Crystal  Symmetry  Method  Result
fcc Au  -  r²SCAN0  unit cell volume 69.64 Å³; number of atoms in the cell 4
Ge2IrLaPd  No. 119  DFT-r2SCAN  cell volume V (Z = 2) 191.5 Å³
C2Si7Sn  No. 44  DFT-HSE06  unit cell volume 305.7 Å³; number of formula units Z 2
K2Sr(SeO4)2  R-3m  DFT-r2SCAN  cell volume (hexagonal axes) 589.3 Å³; number of formula units Z 3